formula; space group; system; theory; remark; result
stannite Cu2CdGeSe4; I-42m; p-type conduction; r2SCAN+SOC; The undoped crystal's own electrons and holes change the coefficient by 10 μV/K or more up to 10¹⁹ per cm³ at 300 K, up to 10¹⁹ at 600 K and up to 10²⁰ at 900 K, and the second set's often at heavier doping and lower temperature too. Those values, of which some even have their sign reversed, hang on the gap, and on giving electrons and holes the same relaxation time. r2SCAN usually makes a gap too narrow. HSE06 gives these bands a gap of 0.82 eV; "thermoelectric power (TEP) at 900 K with doping of 1e+18 per cubic centimetre -69 μV K⁻¹; thermoelectric power (TEP) at 900 K with doping of 1e+19 per cubic centimetre -1 μV K⁻¹; thermoelectric power (TEP) at 900 K with doping of 1e+20 per cubic centimetre 277 μV K⁻¹; thermoelectric power (TEP) at 900 K with doping of 1e+21 per cubic centimetre 158 μV K⁻¹"
Na2S; Pnma; holes; HSE06+SOC; -; "thermoelectric power (TEP) at 900 K with doping of 1e+18 per cubic centimetre 833 μV K⁻¹; thermoelectric power (TEP) at 900 K with doping of 1e+19 per cubic centimetre 635 μV K⁻¹; thermoelectric power (TEP) at 900 K with doping of 1e+20 per cubic centimetre 438 μV K⁻¹; thermoelectric power (TEP) at 900 K with doping of 1e+21 per cubic centimetre 248 μV K⁻¹"
Ag2BO2F; Cmcm; holes; r2SCAN+SOC; -; "thermoelectric power (TEP) at 900 K with doping of 1e+18 per cubic centimetre 773 μV K⁻¹; thermoelectric power (TEP) at 900 K with doping of 1e+19 per cubic centimetre 577 μV K⁻¹; thermoelectric power (TEP) at 900 K with doping of 1e+20 per cubic centimetre 378 μV K⁻¹; thermoelectric power (TEP) at 900 K with doping of 1e+21 per cubic centimetre 179 μV K⁻¹"
Cd1 In1 P1 S1; R3m; p-type conduction; r2SCAN+SOC; -; "thermoelectric power (TEP) at 900 K with doping of 1e+18 per cubic centimetre 666 μV K⁻¹; thermoelectric power (TEP) at 900 K with doping of 1e+19 per cubic centimetre 471 μV K⁻¹; thermoelectric power (TEP) at 900 K with doping of 1e+20 per cubic centimetre 279 μV K⁻¹; thermoelectric power (TEP) at 900 K with doping of 1e+21 per cubic centimetre 122 μV K⁻¹"
Cd1 O2 Rb2; Pbcn; mobile electrons; HSE06+SOC; -; "thermoelectric power (TEP) at 900 K with doping of 1e+18 per cubic centimetre -514 μV K⁻¹; thermoelectric power (TEP) at 900 K with doping of 1e+19 per cubic centimetre -318 μV K⁻¹; thermoelectric power (TEP) at 900 K with doping of 1e+20 per cubic centimetre -141 μV K⁻¹"
As3 Mg2 Sr2; C2/m; p-type conduction; HSE06+SOC; -; "thermoelectric power (TEP) at 900 K with doping of 1e+18 per cubic centimetre 534 μV K⁻¹; thermoelectric power (TEP) at 900 K with doping of 1e+19 per cubic centimetre 414 μV K⁻¹; thermoelectric power (TEP) at 900 K with doping of 1e+20 per cubic centimetre 219 μV K⁻¹; thermoelectric power (TEP) at 900 K with doping of 1e+21 per cubic centimetre 44 μV K⁻¹"
Cd1 Te2 Zn1; P-4m2; p-type conduction; HSE06+SOC; -; "thermoelectric power (TEP) at 900 K with doping of 1e+18 per cubic centimetre 612 μV K⁻¹; thermoelectric power (TEP) at 900 K with doping of 1e+19 per cubic centimetre 415 μV K⁻¹; thermoelectric power (TEP) at 900 K with doping of 1e+20 per cubic centimetre 228 μV K⁻¹; thermoelectric power (TEP) at 900 K with doping of 1e+21 per cubic centimetre 88 μV K⁻¹"
Na2Te2O7; Imma; holes; r2SCAN+SOC; The holes are so heavy that they may hop rather than move in bands, which the calculation assumes; "thermoelectric power (TEP) at 900 K with doping of 1e+18 per cubic centimetre 817 μV K⁻¹; thermoelectric power (TEP) at 900 K with doping of 1e+19 per cubic centimetre 624 μV K⁻¹; thermoelectric power (TEP) at 900 K with doping of 1e+20 per cubic centimetre 426 μV K⁻¹; thermoelectric power (TEP) at 900 K with doping of 1e+21 per cubic centimetre 226 μV K⁻¹"